{"formula": "HfFeAs", "sg": "P4/nmm", "xc": "r²SCAN", "As 4p PDOS per atom integrated over occupied states": 3.8, "band center ε_4p − EF of occupied As states [eV]": -5.16}
{"formula": "K2Al2As2O7", "sg": "P-3m1", "xc": "r²SCAN", "crystal density [g/cm³]": 3.09, "ΔE vs. competing phases [meV per atom]": -32, "cohesive energy [eV atom⁻¹]": 4.99}
{"formula": "largely disordered Tl3Tc on amorphous HfO2 with 2 O/nm² between them", "xc": "r²SCAN with HSE06 band edges", "remark": "a learned potential made the glass; doubtful", "ΦBp [eV]": 3.534}
{"formula": "LaAlSeS", "sg": "Pm", "xc": "GGA-PBEsol", "V/N [Å^3/atom]": 22.9}
{"formula": "K2ReCl2F4", "sg": "P42/mnm", "xc": "r²SCAN", "E_f [eV atom⁻¹]": -2.38}
{"formula": "CaMgPH", "sg": "R-3m", "case": "-1% equibiaxial strain in (11-20)", "xc": "HSE03", "V/N [Å^3/atom]": 18.3}
{"formula": "LiSmEu2O4", "sg": "Pnma", "xc": "r²SCAN", "u_rms(Li) along a at 298 K [Å]": 0.093, "rms displacement of Li along the b axis at 298 K [Å]": 0.103, "square root of the c-axis mean-square displacement (MSD) of Li at 298 K [Å]": 0.086, "u_rms(Sm) along a at 298 K [Å]": 0.069, "rms displacement of Sm along the b axis at 298 K [Å]": 0.061, "square root of the c-axis mean-square displacement (MSD) of Sm at 298 K [Å]": 0.066}
{"formula": "TiCrMn", "sg": "Imma", "xc": "r²SCAN", "absorptive part of the interband relative permittivity at 3 eV": 22, "absorptive part of the interband relative permittivity at 5 eV": 9.5}
{"formula": "Fd-3m SrPd2(100) on Fm-3m BaO(100)", "xc": "r²SCAN+rVV10 with HSE06 band edges", "remark": "this method failed a lab check: a barrier's change between two metals on one substrate", "ΦBn [eV]": 0.45, "ΦBp [eV]": 2.77}
{"formula": "CaLaAsTe", "sg": "R3m", "xc": "r²SCAN+rVV10", "dE_g/dP [meV/GPa]": -47.5, "calculated dE_g/d ln V [eV]": 2.50, "calculated rate of change of the minimum vertical gap with the natural logarithm of volume [eV]": 2.00, "bulk modulus of elasticity [GPa]": 52.6}
{"formula": "Pd2AuSe3", "sg": "P-3m1", "xc": "r²SCAN", "calculated SOC-corrected band gap [eV]": 0.00}
{"formula": "Ti2PtN", "sg": "R-3m", "xc": "r²SCAN", "minimum optical phonon frequency ω_min at the Γ point (imaginary modes negative) [cm⁻¹]": 103.1, "phonon-induced electrical resistivity parallel to the basal plane at 300 K [uOhm cm]": 18.08, "ρph(300 K) along c [uOhm cm]": 78.62, "e-ph coupling constant": 0.435, "mean free path of electrons at 300 K [nm]": 5.364}